Within HSE06, monoclinic MoTeS4 in P2/m (remark: another spin order may be lower) is found to have a total spin moment of 2.00 μB per formula unit.
orthorhombic CaTaNb2O8 (calcium tantalum niobium oxide) in Cmmm was studied in r2SCAN, where its total spin moment equals 1.00 μB per formula unit.
cubic Cs4Au3I13 (cesium gold iodide) in Im-3 was studied in PBEsol, where its total spin moment equals 0.00 μB per formula unit.
Within PBE0, orthorhombic CoTeO3 in Pnma (remark: not the ground state) is found to have a total spin moment of 3.0 μB per formula unit.
Within r2SCAN+U, tetragonal Na2LaCeF8 (sodium lanthanum cerium fluoride) in I-4m2 is found to have a total spin moment of 1.00 μB per formula unit.
orthorhombic LiMg3Ga intermetallic in Cmcm was studied in r2SCAN, where its total spin moment equals 0.00 μB per formula unit.
Within r2SCAN+U+rVV10, Rb3CrCl6 in R-3c is found to have a total spin moment of 3.0 μB per formula unit.
monoclinic Rb3Np2ZrSe6 (rubidium neptunium zirconium selenide) in C2/m was studied in r2SCAN+rVV10, where its total spin moment equals 9.0 μB per formula unit.
Within r2SCAN+rVV10, tetragonal Li2BaAs2 (lithium barium arsenide) in I4/mmm is found to have a total spin moment of 0.00 μB per formula unit.
Within PBEsol+SOC, coffinite (USiO4) (remark: other calculations of this phase find no net moment) is found to have a total spin moment of 1.7 μB per formula unit.
orthorhombic BeMn2GeO4 in C2221 was studied in r2SCAN, where its total spin moment equals 0.00 μB per formula unit.
Mo4Cr3WMn4Mg4 in P-43m was studied in AM05 (remark: doubtful; another spin order may be lower), where its total spin moment equals 11.75 μB per formula unit.
BiVSe4 in P-6m2 was studied in PBE+D3(BJ) (remark: another spin order may be lower), where its total spin moment equals 0.98 μB per formula unit.
tetragonal LaY4Mg5 intermetallic in P4/mmm was studied in r2SCAN, where its total spin moment equals 0.22 μB per formula unit.
BiTa3O9 in Pnma was studied in r2SCAN, where its total spin moment equals 0.00 μB per formula unit.
Within MS-B86bl, GdRuGe2 in P21/m (remark: another spin order may be lower) is found to have a total spin moment of 7.10 μB per formula unit.
tetragonal MnFe5In4 intermetallic in P4/mmm was studied in HISS (remark: doubtful: the cell isn't fully relaxed; another spin order may be lower), where its total spin moment equals 19.07 μB per formula unit.
orthorhombic TmNi3As2 (thulium nickel arsenide) in Pmmn was studied in r2SCAN+rVV10 (remark: 4f moments left out), where its total spin moment equals 0.00 μB per formula unit.
hexagonal Cr3Co27Pt10 intermetallic in P-6m2 was studied in r2SCAN, where its total spin moment equals 50.8 μB per formula unit.
Within r2SCAN, YRu2O6 in P-31m is found to have a total spin moment of 0.00 μB per formula unit.
Ti2Zn3Sn in Amm2 was studied in r2SCAN, where its total spin moment equals 0.00 μB per formula unit.
MnFe3Ga4 in R3 was studied in PBEsol (remark: another spin order may be lower), where its total spin moment equals 7.53 μB per formula unit.
Within PBEsol, monoclinic Mo2SbS2 in P21/m is found to have a total spin moment of 0.00 μB per formula unit.
hexagonal Y2Fe3Al intermetallic in P63/mmc was studied in r2SCAN+rVV10 (remark: other calculations of this phase find no net moment), where its total spin moment equals 5.52 μB per formula unit.
Within LDA, trigonal CrS2 (chromium sulfide) in P-3m1 is found to have a total spin moment of 2.04 μB per formula unit.
Within r2SCAN, tetragonal WCo3 intermetallic in I4/mmm is found to have a total spin moment of 2.17 μB per formula unit.
Within r2SCAN, cubic Cu3V4O12 (copper vanadium oxide) in Im-3 is found to have a total spin moment of 1.00 μB per formula unit.
tetragonal ScIn3S6 (scandium indium sulfide) in I41/amd was studied in r2SCAN, where its total spin moment equals 0.00 μB per formula unit.
Within r2SCAN, tetragonal CrTiNbN3 (chromium titanium niobium nitride) in I4mm (remark: not the ground state) is found to have a total spin moment of 2.73 μB per formula unit.
Within r2SCAN+D4, trigonal Th2CH2 in P-3m1 is found to have a total spin moment of 0.00 μB per formula unit.
orthorhombic Zn2TiO4 (zinc titanium oxide) in Imma was studied in r2SCAN, where its total spin moment equals 0.00 μB per formula unit.
Within r2SCAN, monoclinic Bi9Sc6Ga8IrO36 in P2 is found to have a total spin moment of 0.00 μB per formula unit.